crystal  space group  case  method  result
AlRuZn$_2$  Immm  -  r²SCAN  absorption of a small sphere in water (400 to 700 nm) 12 μm²/μm³; absorption of a small sphere in water (700 to 1350 nm) 3.8 μm²/μm³
Ga7Al3  C2/m  (110) surface, 11.5 Å film  r2SCAN+D4  surface energy 0.74 J/m2